| Crystal | Space group | Functional | Plasma frequency along the a axis [eV] | b-axis plasma energy ħω_p [eV] | ωp (E ∥ c) [eV] | max. eigenvalue of the ωp tensor [eV] |
|---|---|---|---|---|---|---|
| MgAl | No. 123 | r²SCAN+rVV10 | 9.79 | 9.79 | 8.89 | 9.79 |